Calculated properties

1. TlAs [F-43m]: DFT (r2SCAN) volume per atom 30.8 Å3/atom
2. Al9La3Rh2 [Immm, no. 71]: DFT (r2SCAN) volume per atom 20.0 Å3/atom
3. MgCd4SeTe4 [Imm2]: hybrid DFT (HSE06) volume per atom 33.5 Å3/atom
4. HgK2Te [Fm-3m, no. 225]: DFT (r2SCAN) volume per atom 35.7 Å3/atom